Within r2SCAN+rVV10, triclinic HfZrO$_{4}$(101) [baddeleyite (-101)] with a trigonal NiTe$_{2}$(0001) overlayer (remark: this method failed a lab check: work of separation) is found to have a W$_{sep}$ of 0.51 J m-2. Within r2SCAN+rVV10, chalcopyrite MgGeAs$_{2}$(110) with a bct In(110) overlayer (remark: this method failed a lab check: work of separation) is found to have a W$_{sep}$ of 1.01 J m-2. Within r2SCAN+rVV10, chalcopyrite AgAlTe$_{2}$(110) with a cubic CdSe(110) overlayer is found to have a W$_{sep}$ of 0.89 J m-2, a d$_{min}$ across the interface of 2.43 Å and an interface dipole Δ of -0.04 eV. Within r2SCAN+rVV10, 1:2 ordered perovskite Ba$_{3}$MgNb$_{2}$O$_{9}$(10$\bar{1}$2) with a face-centered cubic Rh(100) overlayer, fit 2 (remark: this method failed a lab check: work of separation) is found to have a W$_{sep}$ of 1.52 J m-2. P63/mmc Ti2AlN(0001) on P63/mmc Ta2GaC(0001) was studied in r2SCAN+rVV10, where its W$_{sep}$ equals 5.95 J m-2, its minimum atom–atom distance between film and substrate equals 3.00 Å and its ΔΦ (film relative to the substrate) equals -0.161 eV. P63/mmc Pt2B(0001) on Cmce BaSiN2(010) was studied in r2SCAN+rVV10 (remark: this method failed a lab check: work of separation), where its W$_{sep}$ equals 0.989 J m-2. P-3m1 PtSe2(0001) on P-6m2 MoP(0001) was studied in r2SCAN+rVV10, where its W$_{sep}$ equals 2.42 J m-2, its minimum atom–atom distance between film and substrate equals 2.42 Å and its ΔΦ (film relative to the substrate) equals 0.72 eV. Within r2SCAN+rVV10, I-4 Cu2ZnGeTe4(100) on Cmcm CaPtO3(011) is found to have a W$_{sep}$ of 1.46 J m-2, a minimum atom–atom distance between film and substrate of 1.94 Å and an interface dipole Δ of -0.13 eV. Within r2SCAN+rVV10, a film of Pd(111) on ilmenite-type ZnTiO$_{3}$(0001) (remark: this method failed a lab check: a work of adhesion's change between two substrates) is found to have a W$_{sep}$ of 1.25 J m-2, a work of adhesion (limited to the metal's work of cohesion) of 1.25 J m-2 and an angle of contact of 110 deg. Within r2SCAN+rVV10, hexagonal InN(11$\bar{2}$0) with an inverse perovskite Ti$_{3}$InN(100) overlayer (remark: this method failed a lab check: work of separation) is found to have a W$_{sep}$ of 2.90 J m-2. orthorhombic LaInO$_{3}$(110) with a trigonal BaMg$_{2}$As$_{2}$(0001) overlayer was studied in r2SCAN+rVV10, where its W$_{sep}$ equals 1.46 J m-2, its minimum atom–atom distance between film and substrate equals 1.93 Å and its interface dipole Δ equals -0.581 eV. Within r2SCAN+rVV10, rhombohedral LiRhO$_{2}$(10$\bar{1}$4) with a cubic TiN(100) overlayer (remark: this method failed a lab check: work of separation) is found to have a W$_{sep}$ of 3.08 J m-2. Os(0001) on BaO-ended BaTiO3(001) (cubic perovskite structure) was studied in r2SCAN+rVV10 (remark: this method failed a lab check: a work of adhesion's change between two substrates), where its W$_{sep}$ equals 0.690 J m-2, its work of adhesion (limited to the metal's work of cohesion) equals 0.694 J m-2 and its angle of contact equals 144 deg. Within r2SCAN+rVV10, orthorhombic Si$_{2}$CN$_{4}$(100) with a cubic NaBr(110) overlayer is found to have a W$_{sep}$ of 0.508 J m-2, a minimum atom–atom distance between film and substrate of 2.32 Å and an interface dipole Δ of -0.870 eV. Within r2SCAN+rVV10, cubic ZnSe(110) with a trigonal BaZnO$_{2}$(01$\bar{1}$2) overlayer is found to have a W$_{sep}$ of 1.19 J m-2, a minimum atom–atom distance between film and substrate of 1.94 Å and an interface dipole Δ of -0.922 eV. rhombohedral double perovskite Ba$_{2}$BiSbO$_{6}$(10$\bar{1}$4) with a cubic GaSb(110) overlayer was studied in r2SCAN+rVV10, where its W$_{sep}$ equals 0.600 J m-2, its minimum atom–atom distance between film and substrate equals 1.94 Å and its interface dipole Δ equals 0.976 eV.